DFT results

ZrSnS2Se2 (Pm), sheet, 1 layer by PBE+D3(BJ) -> cleavage energy Ecl 0.36 J/m2
WSSe (#44), 2D sheet, 2L by PBE+D3(BJ) -> cleavage energy Ecl 0.59 J/m2
niobium tungsten selenide (NbWSe₄) (#8), 2D sheet, 1L nanosheet by PBE+D3(BJ) -> cleavage energy Ecl 0.63 J/m2
GeBiSbSe₄ (#160), 2D sheet, 1L nanosheet by DFT-LDA -> cleavage energy Ecl 0.37 J/m2
AgPb₄O₄Cl (#85), 2D sheet, 2L by rev-vdW-DF2 -> cleavage energy Ecl 0.48 J/m2
CdCl2-type CdBr2 (R-3m), sheet, 3 layers by r2SCAN+D3(BJ) -> cleavage energy Ecl 0.20 J/m2
SnGeSSe₃ (#6), 2D sheet, 2L by r2SCAN+D3(BJ) -> cleavage energy Ecl 0.32 J/m2
Hf₂Sn₂S₃Se₅ (#8), 2D sheet, 1L nanosheet by PET-OMat-S+D3(BJ) (machine-learned potential) -> cleavage energy Ecl 0.36 J/m2
MgH4ZnO4 (P2/m), sheet, 2 layers by MACE-MPA-0+D3(BJ) (machine-learned potential) -> cleavage energy Ecl 0.39 J/m2
1T-SnSe2 (P-3m1), sheet, 3 layers by PET-MAD-S 1.6+D3(BJ) (machine-learned potential) -> cleavage energy Ecl 0.31 J/m2
CdI2-type NiO₂, 2D sheet, 2L by PBE+D3(BJ) -> cleavage energy Ecl 0.34 J/m2
BiSb5Se3Te6 (Cm), sheet, 1 layer by PBE+D3(BJ) -> cleavage energy Ecl 0.43 J/m2
CaAsTe3 (R-3), sheet, 2 layers by r2SCAN+D4 -> cleavage energy Ecl 0.20 J/m2
MoSeTe (#164), 2D sheet, 2L by PET-MAD-S 1.6+D3(BJ) (machine-learned potential) -> cleavage energy Ecl 0.47 J/m2
Al2TeSe (R3m), sheet, 3 layers by DFT-LDA -> cleavage energy Ecl 0.15 J/m2
tantalum tungsten molybdenum sulfide (TaWMoS₆) (#8), 2D sheet, 2L by PBE+D3(BJ) -> cleavage energy Ecl 0.62 J/m2
HfSnS₂Se₂ (#6), 2D sheet, 2L by DFT-LDA -> cleavage energy Ecl 0.26 J/m2
SnGeS4 (I41/a), sheet, 2 layers by rev-vdW-DF2 -> cleavage energy Ecl 0.37 J/m2
2H ε-GaSe, 2D sheet, 4L by PBE+D3(BJ) -> cleavage energy Ecl 0.30 J/m2
4H-SnS₂ (#186), 2D sheet, 2L by PBEsol+D3(BJ) -> cleavage energy Ecl 0.53 J/m2
BiSb₃Se₂Te₄ (#6), 2D sheet, 2L by SevenNet-l3i5+D3(BJ) (machine-learned potential) -> cleavage energy Ecl 0.46 J/m2
SnSSe (#8), 2D sheet, 1L nanosheet by PET-OMat-S+D3(BJ) (machine-learned potential) -> cleavage energy Ecl 0.33 J/m2
Sb₂Se₂Te (#160), 2D sheet, 2L by PBE+D3(BJ) -> cleavage energy Ecl 0.48 J/m2
YBiSSe₂ (#160), 2D sheet, 1L nanosheet by PET-OMat-S+D3(BJ) (machine-learned potential) -> cleavage energy Ecl 0.36 J/m2